DFT results

BaCaLa2Ir (space group P4/mmm) / PET-OMAD-S (machine-learned potential) / G_H: 18.55 GPa / Young's modulus E in the Hill approximation: 47.47 GPa / C11: 87.09 GPa / C12: 28.58 GPa / C13: 13.67 GPa / C33: 52.29 GPa
BaMgSe2 (space group P63/mmc) / MACE-MPA-0 (machine-learned potential) / G_H: 20.72 GPa / Young's modulus E in the Hill approximation: 54.44 GPa / C11: 72.33 GPa / C12: 43.80 GPa / C13: 28.94 GPa / C33: 91.22 GPa
NiAgAl2 (space group Fm-3m) / PET-OMat-S (machine-learned potential) / G_H: 35.19 GPa / Young's modulus E in the Hill approximation: 96.70 GPa / C11: 148.0 GPa / C12: 117.5 GPa / C44: 60.96 GPa / VRH Poisson's ratio: 0.374
Ba2AuCu (space group R3m, no. 160) / PET-OMAD-S (machine-learned potential) / G_H: 5.14 GPa / Young's modulus E in the Hill approximation: 12.87 GPa / C11: 45.37 GPa / C12: 16.55 GPa / C13: 0.25 GPa / C33: 3.28 GPa